With RPA@r2SCAN, we obtain for Be4O3S (P-43m) an alloy formation enthalpy from the F-43m parent compounds BeS and BeO of 291.9 meV atom⁻¹.